- In3N4Zr (Pm-3m): DFT (PBEsol) orientation-averaged linear thermal expansion coefficient αL(300 K) 11.89 10⁻⁶/K, Grüneisen γ(300 K) 2.291, isobaric heat capacity Cp at T = 300 K 178.40 J/(mol K), standard entropy at 298.15 K 202.64 J/(mol K)
- defect chalcopyrite Al2HgTe4: DFT (PBEsol) frequency of the lowest Γ-point optical mode (negative values denote imaginary frequencies) 41.98 cm⁻¹, orientation-averaged linear thermal expansion coefficient αL(300 K) 8.806 10⁻⁶/K, Grüneisen γ(300 K) 0.648, isobaric heat capacity Cp at T = 300 K 165.76 J/(mol K), standard entropy at 298.15 K 294.91 J/(mol K)